1. Ti4Co2Al5Ga (I4/mmm): PET-OMat-S (machine-learned potential) conventional cell volume 350.3 Å³, number of atoms in the cell 24
2. Cu2Se5Ta2 (#3): r2SCAN+rVV10 conventional cell volume 1539 Å³, number of formula units Z 8
3. Ba2ZrPbO6 (P4/mmm): GGA-PBEsol conventional cell volume (Z = 1) 151.4 Å³
4. S2V (#166): r2SCAN+D3(BJ) conventional cell volume (hexagonal axes, 9 atoms) 160.3 Å³
5. Tl2Hg3Se3S (Cc): HSE06+D3 conventional cell volume 938.2 Å³, number of formula units Z 4, volume per atom 26.06 Å³
6. AlBaCuPd (#160): LDA conventional cell volume (hexagonal axes) 269.9 Å³, number of atoms in the cell 12
7. Cd2SeTe3Zn2 (#115): Stillinger-Weber (force field) conventional cell volume 236.3 Å³, number of atoms in the cell 8, volume per atom 29.54 Å³
8. P2SiSr (#122): r²SCAN conventional cell volume 367.8 Å³, number of formula units Z 4